ordered In0.75Ga0.25P (P-43m) by r2SCAN+rVV10 -> unit cell volume (8 atoms) 192.4 Å³
Ga1 O1 P1 S3 (P1) by DFT-HSE06 -> unit cell volume (6 atoms) 128.1 Å³